r²SCAN run on MgPt (Pm-3m) finished: unit cell volume = 30.86 Å³, number of formula units Z = 1
r²SCAN run on K3NbO4 (I-42m) finished: unit cell volume = 347.1 Å³, number of atoms in the cell = 16
PBE0 run on gallium orthoarsenate (GaAsO4) (C2221) finished: unit cell volume = 379.7 Å³, number of atoms in the cell = 24
HSE run on TaCN3 (R-3c) finished: unit cell volume (hexagonal axes) = 287.7 Å³, number of formula units Z = 6